| formula | symmetry | functional | remark | result | experiment |
|---|---|---|---|---|---|
| V5WN6 | P-62m | DFT (r2SCAN) | - | density 8.197 g/cm³; mean distance to the nearest neighbour 2.073 Å; lattice constant a 4.783 Å; lattice constant c 5.342 Å; mean distance from W to its 6 nearest neighbours 2.100 Å; mean distance from V to its 6 nearest neighbours 2.076 Å | - |
| a-(GeO2)0.675(Ta2O5)0.325 | - | r²SCAN+rVV10 | a learned potential made the glass | density 5.777 g/cm³; Young's modulus 76.813 GPa; mean coordination of the cations 4.888; mean bond length 1.865 Å; formation energy -2.392 eV/atom | - |
| Bi2CaO4 | P-1, triclinic | DFT (r2SCAN) | - | density 7.16 g/cm³; energy above competing phases 21 meV/atom; cohesive energy 4.43 eV/atom | - |
| amorphous Bi55Te45 oxide | - | r²SCAN+rVV10 | a learned potential made the glass | density 7.26 g/cm³ | - |
| Ni4O5Zn | R-3m, rhombohedral | r²SCAN+U | - | density 6.81 g/cm³ | - |
| sulfur | C2/m, monoclinic | r²SCAN+D3(BJ) | - | density 2.507 g/cm³; lattice constant a 4.690 Å; lattice constant b 4.690 Å; β of the conventional cell 91.12 ° | S (α, orthorhombic, Fddd): density = 2.08 g/cm³ (293 K) |
| Au2Mg6Pd | P-3m1, trigonal | DFT (r2SCAN) | - | density 6.558 g/cm³; mean distance to the nearest neighbour 2.713 Å; lattice constant a 4.674 Å; lattice constant c 8.647 Å; mean distance from the Au site to its 14 nearest neighbours 3.051 Å | - |
| HfO6Sn2 | P2_1/c, monoclinic | r²SCAN+rVV10 | - | density 7.83 g/cm³; energy above competing phases 18 meV/atom; cohesive energy 5.99 eV/atom | - |
| Ba2F7Mn | P2_1/c, monoclinic | r²SCAN+U | - | density 4.37 g/cm³; energy above competing phases 52 meV/atom | - |
| a-Si0.82Mg0.18O1.463N0.238 | - | r²SCAN+rVV10 | a learned potential made the glass | density 2.545 g/cm³; Young's modulus 94.951 GPa; mean coordination of the cations 4.091; mean bond length 1.721 Å; formation energy -2.654 eV/atom | - |
| SiTa3V2 | Cmmm, orthorhombic | DFT (r2SCAN) | - | density 11.94 g/cm³; mean distance to the nearest neighbour 2.698 Å; lattice constant a 4.293 Å; lattice constant b 13.00 Å; lattice constant c 3.353 Å; mean distance from V to its 8 nearest neighbours 2.732 Å | - |
| amorphous Si56La30Ti14 oxide | - | r²SCAN+rVV10 | a learned potential made the glass | density 3.97 g/cm³ | - |
| La4N4Zr | R-3m, rhombohedral | DFT (r2SCAN) | - | density 6.82 g/cm³; energy above competing phases 59 meV/atom; cohesive energy 5.92 eV/atom | - |
| a-Ge28Te35Se37 | - | r²SCAN+rVV10 | a learned potential made the glass | density 4.744 g/cm³; Young's modulus 16.9 GPa; mean coordination 2.60; mean bond length 2.512 Å; formation energy -0.0776 eV/atom | - |
| Ca5In2Sb6 | Pbam, orthorhombic | DFT (r2SCAN) | - | density 4.83 g/cm³; energy above competing phases -22 meV/atom; cohesive energy 3.28 eV/atom | density = 4.9 g/cm³ (theoretical density from unit cell) |
| a-As30Te9Se61 | - | r²SCAN+rVV10 | a learned potential made the glass | density 4.576 g/cm³; Young's modulus 14.626 GPa; mean coordination 2.310; mean bond length 2.451 Å; formation energy -0.003 eV/atom | - |
| monocalcium aluminate | Pnma, orthorhombic | DFT (r2SCAN) | - | density 3.26 g/cm³; energy above competing phases 62 meV/atom; cohesive energy 6.21 eV/atom | CaAl2O4 (P21/c): density = 2.98 g/cm³ (printed as relative density) |
| AsBiHf | P4/nmm, tetragonal | DFT (r2SCAN) | - | density 10.71 g/cm³; mean distance to the nearest neighbour 2.755 Å; lattice constant a 4.116 Å; lattice constant c 8.465 Å; mean distance from the Bi site to its 8 nearest neighbours 3.115 Å | - |
| Cl4GaSTa | C2, monoclinic | r²SCAN+rVV10 | - | density 3.941 g/cm³; mean distance to the nearest neighbour 2.369 Å; lattice constant a 11.04 Å; lattice constant b 5.371 Å; lattice constant c 6.618 Å; β of the conventional cell 114.2 ° | - |
| AgFeO4 | P-1, triclinic | r²SCAN+U | - | density 5.32 g/cm³ | - |
| HfN3TiZr | Cm, monoclinic | DFT (r2SCAN) | - | density 8.986 g/cm³; mean distance to the nearest neighbour 2.202 Å | - |
| AlNiV | P4mm, tetragonal | DFT (r2SCAN) | - | density 5.97 g/cm³; energy above competing phases 96 meV/atom; cohesive energy 4.68 eV/atom; states at Fermi level 0.46 per eV per atom | - |
| Sn4Sr3Zn4 | Immm, orthorhombic | DFT (r2SCAN) | - | density 5.70 g/cm³ | - |
| PrTe2Tl | R-3m, rhombohedral | DFT (r2SCAN) | - | density 6.68 g/cm³; energy above competing phases -46 meV/atom | density = 6.76 g/cm³ (α-NaFeO2 type, X-ray density) |